MoPd4Pt4 [I4/mmm] / r²SCAN / mean imaginary dielectric constant ε₂ due to interband transitions at wavelengths of 800 to 2500 nm: 75
BaSrMgSbP [Cmc2$_{1}$] / r2SCAN+rVV10 shifted to the HSE06 gap / computed absorption onset relative to the band gap: 0.21 eV / direct-transition absorption onset at α = 10 × 10⁴ cm⁻¹: 2.39 eV / linear absorption coefficient (direct transitions, 589 nm): 5.2 per μm / photovoltaic efficiency limit of a 0.5 μm film from direct optical transitions: 24.1 %
C$_{7}$H$_{5}$KOS [C2/c] / r2SCAN+rVV10 (remark: without LO-TO splitting) / ω$_{max}$(Γ): 3189 cm-1
GaAl$_{2}$N$_{3}$ [P4/nmm], +1.2% (110) biaxial strain / PET-OMat-S+D3(BJ) (machine-learned potential) / cell volume per atom: 9 A^3/atom
Hf4GaN2 [Cmcm], (023) surface / r²SCAN / workfunction: 3.5 eV
Cs3SO4F [P-43m] / SevenNet-0 (machine-learned potential) / formation energy from the elements: -2.0 eV atom⁻¹
wurtzite-stannite Cu$_{2}$HgSiSe$_{4}$, Cr at the Cu position (CrCu) / r2SCAN with HSE06 band edges / number of unpaired spins in charge state +1: 4 / number of unpaired spins in charge state 0: 5
L-Mg$_{2}$NF, hole-type charge carriers / r2SCAN+SOC / largest ratio of power factor to scattering time at room temperature: 24 ×10¹⁰ W/(m K² s) / largest ratio of power factor to scattering time at 600 K: 44 ×10¹⁰ W/(m K² s) / largest ratio of power factor to scattering time at 900 K: 54 ×10¹⁰ W/(m K² s)
Sr$_{3}$Pd$_{7}$B$_{2}$ [R$\bar{3}$m] / r²SCAN / free-carrier plasma energy without interband screening: 2.76 eV / minimum Drude plasma frequency over polarization directions: 2.22 eV / energy of the lowest-lying plasmon: 21.25 eV / percentage of solar radiation absorbed by an opaque slab: 44 % / daylight transmission at 10 nm thickness: 29 % / energy width ΔE of the hyperbolic window: 0.00 eV
Na$_{3}$Hg$_{2}$ [P4$_{2}$/mnm] / r²SCAN / L* (CIELAB colour): 90 / a* coordinate in CIELAB color space: 1 / b*: 8 / metric chroma C*$_{ab}$: 9
simple cubic Si / r²SCAN / computed bandgap energy: 0.0 eV [observed: Si (cubic, Fd-3m): band gap 1.11 eV]
CrB-type NiB, P at the B position (PB), 1 in every 12 substituted / PBEsol+U / N(E) within ~0.4 eV of E$_{F}$: 0.309 states/eV per atom
Ti$_{2}$AlC (0001) (P6$_{3}$/mmc) on a GeS (100) (Pnma) substrate / r2SCAN+rVV10 with HSE06 band edges (remark: this method failed a lab check: a barrier's change between two metals on one substrate) / n-type Schottky barrier: 0.35 eV / p-type Schottky barrier: 1.34 eV
Ba3InAlGe2 [Imm2] / r²SCAN / L* (CIELAB colour): 71 / a* coordinate in CIELAB color space: 0.00 / b*: -2 / metric chroma C*$_{ab}$: 2
Al$_{2}$SSe$_{2}$ [Immm] / PET-OMat-S (machine-learned potential) / minimum optical phonon frequency ω$_{min}$ at the Γ point (imaginary modes negative): 75.30 cm-1
K2MnU2Se6 [C2/m] / r2SCAN+rVV10 / Mn-3d N(E$_{F}$) per eV per Mn atom: 0.010 / U-6d N(E$_{F}$) per eV per U atom: 0.066 / U-5f N(E$_{F}$) per eV per U atom: 1.03 / Se-4p N(E$_{F}$) per eV per Se atom: 0.050
CsBeCrSe$_{3}$ [Cmcm] / r2SCAN+rVV10 / maximum spin moment within an atomic sphere: 2.94 Bohr magnetons / mean spin splitting ⟨ΔE$_{s}$⟩ of the filled bands (topmost 1 eV): 0.015 eV / splitting between spin-up and spin-down bands averaged over the bottom 1 eV of empty states: 0.003 eV / energy of the lowest competing magnetic order relative to the lowest altermagnetic order: 0.0 meV per magnetic atom
wurtsalt ZnZrN$_{2}$ / Boltzmann equation in r2SCAN / coherence fraction κ$_{C}$/(κ$_{P}$ + κ$_{C}$) at room temperature from r2SCAN BTE calculations: 3.02 % / anisotropy factor κ$_{lat}$(max)/κ$_{lat}$(min) at room temperature from the BTE with the r2SCAN meta-GGA: 1.12 / r2SCAN BTE phonon thermal conductivity κ$_{ph}$ in the direction of poorest heat conduction at room temperature: 7.34 W/mK / r2SCAN BTE mode-averaged phonon linewidth normalized by frequency at room temperature: 3.41 % / r²SCAN-calculated mean κ$_{ph}$ at room temperature: 7.9 W/mK
SrAu$_{4}$Al$_{4}$ [I4/m] / r²SCAN / 5d orbital population per Au atom (occupied states): 9.6 / occupied Au 5d band centre relative to E$_{F}$: -5.82 eV / 3p orbital population per Al atom (occupied states): 2.5 / occupied Al 3p band centre relative to E$_{F}$: -4.11 eV
RbInTe [Cmcm] / r2SCAN+rVV10 / electronic density of states N(E$_{F}$) with SO coupling: 0.03 per eV per atom
Sc3N2S [P63/mmc] / r²SCAN / free-carrier plasma energy without interband screening: 3.49 eV / minimum Drude plasma frequency over polarization directions: 0.67 eV / energy of the lowest-lying plasmon: 14.38 eV / interband absorption edge: 0.81 eV / plasmonic FOM (−Re ε/Im ε) at 633 nm: 0.35 / percentage of solar radiation absorbed by an opaque slab: 60 %
CoNi$_{3}$Al$_{2}$ [P2/m] / PBEsol / compression modulus: 187 GPa
La$_{3}$Ir$_{2}$Zn$_{3}$ [Cmcm] / r2SCAN+rVV10 / density ρ: 9.27 g/cm³ / energy above the convex hull of competing phases: 31 meV/atom / atomisation energy per atom: 4.68 eV atom⁻¹ / DOS(E$_{F}$): 0.69 per eV per atom
Sr$_{2}$Nb$_{5}$O$_{9}$ (001) (P4/mmm) on a LaYO$_{3}$ (100) (Pnma) substrate / r2SCAN+rVV10 with HSE06 band edges (remark: this method failed a lab check: a barrier's change between two metals on one substrate) / n-type Schottky barrier: 2.22 eV / p-type Schottky barrier: 4.14 eV
Sc$_{3}$AuO [Imma], (001) face / r2SCAN+rVV10 / γ$_{surf}$: 1.9 J m-2
CuSn(SO4)2 [P-1] / r2SCAN+U / formation energy from the elements: -1.4 eV atom⁻¹
Ba$_{2}$CuAgCd$_{2}$S$_{5}$ [Cm], +0.75% (001) biaxial strain / PBEsol (remark: without LO-TO splitting) / ω$_{max}$(Γ): 299 cm-1
NaCrF$_{6}$ [P$\bar{1}$] / r2SCAN+U shifted to the HSE06 gap / static index of refraction (electronic only): 1.65 / ε$_{∞}$: 2.74 / real part of the complex refractive index at 589 nm: 1.71 / optical birefringence (λ → ∞): 0.026 / birefringence value (Δn) at λ = 589 nm: 0.034 / Abbe number: 14
powellite (CaMoO$_{4}$), uniaxially strained by +3% along [110] / r²SCAN / minimum optical phonon frequency ω$_{min}$ at the Γ point (imaginary modes negative): 117.0 cm-1
CaCuO$_{2}$ [Cmmm], uniaxially strained by +1% along [001] / SevenNet-l3i5 (machine-learned potential) / cell volume per atom: 12 A^3/atom
Bi$_{6}$CdS$_{8}$I$_{4}$ [P$\bar{1}$] / r2SCAN+rVV10 / energy above the ground-state hull: 13 meV/atom / atomisation energy per atom: 2.98 eV atom⁻¹ / density ρ: 6.10 g/cm³ / ΔH$_{f}$ (incl. SOC): -0.408 eV atom⁻¹
CsRbOsO$_{4}$ [I$\bar{4}$] / MACE-MPA-0 (machine-learned potential) / shear modulus (VRH average): 3.16 GPa / E$_{Hill}$: 8.95 GPa / frequency of the highest optical mode at Γ in the computed cell: 851.8 cm-1 / alloy formation enthalpy from the I$\bar{4}$2m parent compounds Rb$_{2}$OsO$_{4}$ and Cs$_{2}$OsO$_{4}$: 0.342 meV/atom / Poisson's ratio ν$_{H}$ in the Hill approximation: 0.417 / polycrystalline P-wave velocity: 2.338 km/s